Computed values

formula  space group  system  theory  remark  result
RuIr2Te6  C2/m  -  HSE06  -  theoretical energy gap 0.00 eV
Gd₄Si₂O₇S₃  I4₁/amd  -  r²SCAN  -  effective mass of holes in the a–b plane 11 m0; hole mass parallel to the c-axis 4.7 m0
AgBiO(AsO₄)  C2/c  -  r²SCAN  -  Fermi-level density of states 0.16 per eV per atom
Mg₁₅In  P6̄m2  -  r²SCAN  -  400–700 nm absorption cross section per volume of a sphere in water in the small-particle limit 4.5 μm²/μm³; 700–1350 nm absorption cross section per volume of a sphere in water in the small-particle limit 1.1 μm²/μm³
La₃MgCo  C2/m  -  r²SCAN  -  theoretical energy gap 0.00 eV
C₃H₈CaNO₇P  P2₁  -  r2SCAN+rVV10  -  mean net atomic charge of Ca from Bader analysis 1.66 e; mean net atomic charge of C from Bader analysis 0.85 e; mean net atomic charge of P from Bader analysis 3.85 e; mean net atomic charge of O from Bader analysis -1.42 e; mean net atomic charge of N from Bader analysis -1.16 e; mean net atomic charge of H from Bader analysis 0.38 e
Sn2GeSi  Pmm2  +1.5% biaxial strain in the (001) plane, other dimensions held  HSE06  -  E_strain 5.061 meV/atom; average in-plane normal stress (+ tensile, − compressive) 1.883 GPa
LaZnCu₄  F4̄3m  lattice parameters set to LaAuCu₄ values  GGA-PBEsol  -  theoretical energy gap 0.00 eV
PbUSn₂S₆  R3  -  r2SCAN shifted to the HSE06 gap + spin-orbit coupling  -  theoretical blueshift of the absorption onset from the bandgap 0.28 eV; direct-transition absorption onset at α = 10 × 10⁴ cm⁻¹ 1.45 eV; α_direct at λ = 589 nm 30 per μm; ideal solar cell efficiency for a 0.5 μm thick absorber with direct absorption only 24.7 %
Cu2FeInTe4  I-4  -  r2SCAN+rVV10  -  bulk modulus 55 GPa
Ir₂ZnB₂  I4/mmm  -  r²SCAN  -  shortest B–B distance 2.10 Å; minimum iridium–boron bond distance d_min 2.15 Å; minimum iridium–zinc bond distance d_min 2.64 Å
Zr₂Rh₆B  Fm3̄m  -  HISS  -  volume 14.0 Å³ per atom
BaSb₂F₁₂ (barium hexafluoroantimonate)  P1̄  -  r2SCAN+rVV10  -  theoretical energy gap 5.88 eV
Ti₂NiIr₉  P4/mmm  193Ir Mössbauer parameters  r²SCAN  -  average isomer shift relative to Ir metal 0.60 mm/s
MgCdS₂  P4̄m2  -  r²SCAN  -  largest electro-optic tensor element rij 2.11 pm/V; max. electro-optic FOM (n³r) 20.4 pm/V; largest n³r divided by the dielectric constant along the field 2.70 pm/V
Er2Ge2O7  P41212  interstitial Ge, in the growth that favours it most  r2SCAN with HSE06 band edges  further charges may be stable  formation energy at the VBM for charge state +4 -7.65 eV; formation energy at the VBM for charge state +3 -4.95 eV; formation energy at the VBM for charge state +2 -2.75 eV; formation energy at the VBM for charge state 0 4.79 eV
Cu₄Au₃Zn₄  Immm  -  r²SCAN  -  elastic stiffness constant C44 73.9 GPa; elastic stiffness constant C55 53.0 GPa; elastic stiffness constant C66 74.3 GPa
CsCeCoS₃  Cmcm  -  r2SCAN+rVV10  -  theoretical Eg (insulating spin channel) 2.14 eV
Ca₂GeAs₂  P2₁/c  -  r²SCAN  -  elastic stiffness constant C11 94.6 GPa; elastic stiffness constant C12 26.5 GPa; elastic stiffness constant C13 18.2 GPa; elastic stiffness constant C22 79.9 GPa; elastic stiffness constant C23 28.7 GPa; elastic stiffness constant C33 103 GPa
CoAl2O4  Fd-3m  -  r2SCAN+U  -  cv at 298 K 0.668 J g⁻¹ K⁻¹
BaCaHgSb₂  Cmc2₁  -  HSE06  -  theoretical energy gap 0.63 eV
Zr₂C (dizirconium carbide)  P3̄m1  lattice parameters set to Ti₂C values  LDA  -  near-Fermi-level density of states (DOS, window half-width ≈ 0.2 eV) 0.717 states/eV per atom; mean Fermi speed 3.842 10⁵ m/s
spinel ZnFe2O4  Fd-3m  neutral O vacancy, O-rich  r2SCAN+U  -  E_form 4.38 eV
BaGa₂Se₄  I422  -  r2SCAN+rVV10 shifted to the HSE06 gap  -  long-wavelength refractive index 2.37; high-frequency dielectric constant ε∞ 5.60; refractive index at a wavelength of 589 nm 2.49; birefringence in the long-wavelength limit 0.161; birefringence at a wavelength of 589 nm 0.191; Abbe coefficient 14